Task: estimate the r2SCAN, at 0 K, by one route result for aluminium oxyhydroxide [R3m, rhombohedral].
Answer: spontaneous polarization 41.8 μC cm⁻²

Q: What does r2SCAN+rVV10, at 0 K, by one route give for gamma-silver sulfide iodide?
A: The spontaneous polarization is 13.1 μC cm⁻².

Task: estimate the r2SCAN, at 0 K, by one route result for α-lithium hexafluoroaluminate.
Answer: spontaneous polarization 0.2 μC cm⁻²

Q: What does r2SCAN, at 0 K, by one route give for orthorhombic potassium cadmium fluoride?
A: The spontaneous polarization is 0.0 μC cm⁻².

Q: What does r2SCAN, at 0 K, by one route give for GeF2 [P212121]?
A: The spontaneous polarization is 0.0 μC cm⁻².